Nb$_{2}$Cs$_{5}$S$_{4}$Cl$_{9}$ in Immm, #71, H$_\text{i}$, defect formation energy minimized over growth conditions by r2SCAN+rVV10 with HSE06 band edges => formation energy with Fermi level at valence band top (charge +1) 1.03 eV, formation energy with Fermi level at valence band top (charge 0) 1.54 eV, formation energy with Fermi level at valence band top (charge -1) 3.06 eV